Simulation summary

## SnLi (Cmcm)
rev-vdW-DF2 results
total spin moment: 0.00 μB per formula unit

## Ni3SnGe (Pnma)
r2SCAN results
total spin moment: 0.00 μB per formula unit

## Mo8Cu16O31S (P1)
r2SCANh results
total spin moment: 0.00 μB per formula unit

## Ir2Sn3Se3 (R-3)
PBE results
total spin moment: 0.00 μB per formula unit

## hexagonal Mn5Si3
PBE results
total spin moment: 1.5 μB per formula unit

## Ru2MnSe5 (Cmc2_1)
r2SCAN+rVV10 results
total spin moment: 0.00 μB per formula unit

## FeAuClBr3 (P1)
rev-vdW-DF2 results
total spin moment: 0.00 μB per formula unit

## dicobalt silicide (Co2Si) (P-62m)
HISS results
total spin moment: 2.29 μB per formula unit